Zn6S5Te (Cm, no. 8) by optPBE-vdW → conduction-band effective mass 0.15 m_e
Ti3Ga (Pmmn, no. 59), (100) surface, t_film = 6.9 Å by HISS (remark: doubtful: it includes the strain energy of another functional's geometry) → specific surface energy 2.27 J/m^2
tetragonal lanthanum oxyfluoride by r²SCAN → root-mean-square displacement of lanthanum along the c axis at 298 K 0.066 Å, 298 K rms displacement ⟨u_⊥c²⟩^(1/2) of lanthanum atoms 0.069 Å, root-mean-square displacement of oxygen along the c axis at 298 K 0.087 Å, 298 K rms displacement ⟨u_⊥c²⟩^(1/2) of oxygen atoms 0.079 Å, root-mean-square displacement of fluorine along the c axis at 298 K 0.093 Å, 298 K rms displacement ⟨u_⊥c²⟩^(1/2) of fluorine atoms 0.108 Å
CdHg4As2I4 (P21), neutral As-on-Hg antisite (site 3 of 4), 44-atom cell, from the pure elements by HSE06 (remark: doubtful: it includes the strain energy of another functional's geometry) → defect formation energy 2.13 eV
L12 trinickel aluminide, Al 2p, reference: aluminium, in space group 225 by r²SCAN → binding energy below the Fermi energy 71.94 eV, shift in binding energy -0.76 eV, core-level shift in the initial-state approximation -1.22 eV, final-state part of the XPS binding energy shift 0.46 eV
Cs2CaIBr3 (Immm) by r²SCAN+rVV10 shifted to the HSE06 gap → refractive index na at 589 nm 1.72, RI at 589 nm (along b) 1.74, real part of the refractive index for E ∥ c at 589 nm 1.73
amorphous gallium-germanium-tellurium (19 at.% Ga, 14 at.% Ge and 67 at.% Te) by r²SCAN+rVV10 (remark: a learned potential made the glass; this method failed its lab check; its conductivities tend to be low) → Allen-Feldman thermal conductivity at 600 K 0.137 W m-1 K-1
C19H14FeNO3Re (P-1, no. 2), iron-57 Mössbauer spectra by r²SCAN+rVV10 → isomeric shift of Fe referred to alpha iron 0.39 mm/s, electric quadrupole splitting at the iron nucleus 1.83 mm/s, principal component of the electric field gradient at the iron site 10.9 ×10²¹ V/m², η of the EFG at Fe 0.12
CuTi2BSe2 (P3m1, no. 156), spin-orbit: if heavy by isotropic Eliashberg theory in r²SCAN → isotropic Eliashberg Tc (r2SCAN, SOC-corrected where applicable) 0.0 K
LaSbP2 (Cm, no. 8) by r²SCAN → solar energy absorption of an opaque layer 53 %, T_vis of a 10 nm film 26 %, energy width ΔE of the hyperbolic window 0.00 eV, ⟨ε2^inter⟩ (800–2500 nm) 12
ErRuSi (Pnma, no. 62) by r²SCAN → modulus of elasticity in shear 59.9 GPa, elastic modulus (E) 158 GPa, Poisson ratio 0.32, D_calc 9.43 g cm⁻³, bulk modulus −V(∂P/∂V) 146 GPa, universal anisotropy factor AU 0.57
PbC12N4H10Br2 (P-1, no. 2), V_Br, in equilibrium with the competing phases the host would decompose into by r²SCAN+rVV10 with HSE06 band edges (remark: further charges may be stable) → formation energy for EF in the middle of the band gap -0.04 eV